Computed values

At the r2SCAN+rVV10 with HSE06 band edges level, the point defect Al_i in Al2MgSe4 (R-3m) (at the chemical potential limit most favorable to the defect) (remark: further charges may be stable) shows a formation energy (EF = Eg/2) of 1.12 eV. According to r2SCAN+rVV10, HoNaCs2I6 (I4/m) has a mean atomic volume of 44 Å³/atom. According to r2SCAN+rVV10, Hg2KCsSb2 (P-3m1) has a Bader volume averaged over Cs sites of 41.0 Å3, a Bader volume averaged over K sites of 22.1 Å3, a Bader volume averaged over Hg sites of 34.4 Å3 and a Bader volume averaged over Sb sites of 42.7 Å3. According to r2SCAN, Sr2NF (R3m) has an average electron effective mass of 0.37 m_0. According to r2SCAN+U, TiHfF6 (R-3m) has a Ti spin moment magnitude (with SOC) of 1.41 μ_B. At the r2SCAN level, NaRhTeO6 (P-31c) shows a TC of 106 K, a magnetic transition temperature (MFA) of 220 K, a Curie-Weiss temperature θCW of 220 K, a spin wave (SW) bandwidth WSW of 91 meV, a Dsw of 69 meV Å² and an A_exch of 0.47 pJ/m. At the r2SCAN level, Al2Pd9Te (P4/mmm) shows an average partial charge on palladium by Bader partitioning of -0.42 e, an average partial charge on aluminum by Bader partitioning of 1.72 e and an average partial charge on tellurium by Bader partitioning of 0.37 e. According to r2SCAN, Ti2PbO6 (C2/m) has an Eb (hydrogenic donor) of 12.6 meV, a donor Bohr radius of 17.9 angstrom and a static dielectric constant for point-charge screening of 31.4.